DFT results

compound & symmetry & case & method & remark & result & expt. \\
\hline
PtSTe on Mo0.75W0.25Se2 & - & - & r2SCAN+rVV10 with HSE06 band edges & this method failed a lab check: barrier for holes & valence band offset E$_v$(Mo$_{0.75}$W$_{0.25}$Se$_2$) − E$_v$(PtSTe) -0.485 eV & - \\
ordered Rb$_{0.5}$K$_{0.5}$GaH$_4$ & R$\bar{3}$ & - & HSE06 & - & calculated E$_g$ 6.08 eV & - \\
TaCo2Ni & R-3m & - & r²SCAN & - & heat of formation -0.19 eV atom⁻¹ & - \\
Cu$_2$FeSnS$_4$ & P$\bar{4}$2m & - & r²SCAN & - & rms displacement of Cu along c at 298 K 0.126 Å; square root of the mean-square displacement (MSD) of Cu along an axis normal to c at 298 K 0.122 Å; rms displacement of Fe along c at 298 K 0.106 Å; square root of the mean-square displacement (MSD) of Fe along an axis normal to c at 298 K 0.098 Å; rms displacement of Sn along c at 298 K 0.095 Å; square root of the mean-square displacement (MSD) of Sn along an axis normal to c at 298 K 0.092 Å & - \\
LaCuSn & P63/mmc & holes & r2SCAN with spin–orbit coupling & The undoped crystal's own electrons and holes change the coefficient by 10 μV/K or more up to 10²⁰ per cm³ at 300 K, up to 10²¹ at 600 K and up to 10²¹ at 900 K, and the second set's often at heavier doping and lower temperature too. Those values, of which some even have their sign reversed, hang on the overlap, and on giving electrons and holes the same relaxation time. r2SCAN can close a real gap. HSE06 gives these bands no gap & thermoelectric power at 600 K and a carrier density of 1e+18 cm⁻³ -20 μV K⁻¹; thermoelectric power at 600 K and a carrier density of 1e+19 cm⁻³ -20 μV K⁻¹; thermoelectric power at 600 K and a carrier density of 1e+20 cm⁻³ -19 μV K⁻¹; thermoelectric power at 600 K and a carrier density of 1e+21 cm⁻³ 11 μV K⁻¹ & - \\
CuZn$_2$AlS$_4$ & I$\bar{4}$2m & S vacancy & r2SCAN with HSE06 band edges & - & emission FWHM at room temperature for electron capture in charge state +2 0.59 eV & - \\
HfV2O7 & Pa-3 & Mo on V's site & DD-RSH-CAM & further charges may be stable & E(+/0) - E$_{VBM}$ 3.76 eV; donor ionization energy (+/0) 2.32 eV & - \\
orthorhombic tridymite (SiO2) & C2221 & - & HSE06+BSE & - & lowest direct exciton binding energy 1.348 eV; refractive index at λ = 589 nm from the Bethe–Salpeter equation 1.550 & SiO2 (amorphous): refractive index = 1.46 (infrared); SiO2 (α-quartz, P3121): exciton binding energy = 0.6 eV (single crystal, approximate, absorption edge minus first exciton peak) \\
Ca$_2$ZnIn$_8$ & P4/mmm & - & r²SCAN & - & number of electrons in occupied 3d states per Zn atom 9.9; centre of gravity of the occupied Zn 3d states with respect to the Fermi energy -7.90 eV; number of electrons in occupied 5s states per In atom 1.3; centre of gravity of the occupied In 5s states with respect to the Fermi energy -5.18 eV; number of electrons in occupied 5p states per In atom 2.2; centre of gravity of the occupied In 5p states with respect to the Fermi energy -2.97 eV & - \\
Sc2GeSb2S8 & C2/m & (001) surface & r2SCAN+rVV10 & - & E$_{vac}$ − E$_{VBM}$ 5.29 eV & - \\
KPuMo$_2$O$_8$ & P$\bar{3}$m1 & - & r2SCAN+U & - & number of electrons in occupied 4d states per Mo atom 3.4; occupied Mo 4d band center relative to the valence band maximum -6.11 eV; number of electrons in occupied 2p states per O atom 4.7; occupied O 2p band center relative to the valence band maximum -4.49 eV & - \\
NiIrZn & C2/m & - & r²SCAN & - & L* value 83; CIELAB red-green coordinate a* 0.00; yellowness (b*) 6; CIELAB chroma C* 6 & - \\
Mn$_3$Al$_2$Si$_3$O$_{12}$ & Ia$\bar{3}$d & - & vdW-DF-cx & - & calculated E$_g$ 2.54 eV & - \\
Fm-3m NaBr(100) on Fm-3m CrN(100) & - & - & r2SCAN+rVV10 with HSE06 band edges & - & valence band offset E$_v$(NaBr) − E$_v$(CrN) -2.77 eV; conduction band offset E$_c$(NaBr) − E$_c$(CrN) 0.946 eV & - \\
AgH$_4$WNTe$_4$ & I$\bar{4}$ & - & mBJ & - & calculated E$_g$ 0.83 eV & - \\
FeAl(BO$_3$)$_2$ & R$\bar{3}$ & - & HSE06 & - & optical dielectric constant 3.64; refr. index 1.91; linear birefringence 0.089; reflectance in the transparent region below the gap 0.098; electronic polarizability 9.46 Å³ per formula unit & - \\